Calculated properties

We ran r²SCAN+rVV10 on monoclinic Ba2PdP3 (P21/c) and found that its shear elastic modulus is 30.5 GPa, its elastic modulus (E) is 78.1 GPa, its Poisson's ratio is 0.28, its crystal density is 5.29 g cm⁻³, its bulk modulus of elasticity is 57.1 GPa and its A_U is 0.35.

We ran r²SCAN+rVV10 on Bi8Ge7MoTe20 (Cm) and found that its shear elastic modulus is 16 GPa and its elastic modulus (E) is 41 GPa.

When orthorhombic V3MoRu2 (Cmmm) is calculated with r2SCAN, the shear elastic modulus is 118 GPa, the elastic modulus (E) is 309 GPa, the Poisson's ratio is 0.30, the crystal density is 9.16 g cm⁻³, the bulk modulus of elasticity is 262 GPa and the A_U is 0.18.

When Ca7IrN6 (Ibam) is calculated with r2SCAN, the shear elastic modulus is 49.8 GPa, the elastic modulus (E) is 126 GPa, the Poisson's ratio is 0.27, the crystal density is 4.12 g cm⁻³, the bulk modulus of elasticity is 89.0 GPa and the A_U is 0.37.

We ran r2SCAN on seligmannite (PbCuAsS3) and found that its shear elastic modulus is 17.2 GPa, its elastic modulus (E) is 43.5 GPa, its Poisson's ratio is 0.27, its crystal density is 5.28 g cm⁻³, its bulk modulus of elasticity is 29.1 GPa and its A_U is 0.92. In the lab, PbCuAsS3 (Pmn21) shows a density of 5.44 g/cm³ (seligmannite).

We ran r2SCAN on tetragonal LiZr2ON2 (I4/mmm) and found that its shear elastic modulus is 148 GPa and its elastic modulus (E) is 363 GPa.

When monoclinic Ge2P2S6 (P21/c) is calculated with r2SCAN, the shear elastic modulus is 13.4 GPa, the elastic modulus (E) is 32.9 GPa, the Poisson's ratio is 0.23, the crystal density is 2.87 g cm⁻³, the bulk modulus of elasticity is 17.4 GPa and the A_U is 3.6.

We ran r²SCAN+rVV10 on monoclinic Sn(SO4)F2 (P21/c) and found that its shear elastic modulus is 21 GPa and its elastic modulus (E) is 52 GPa.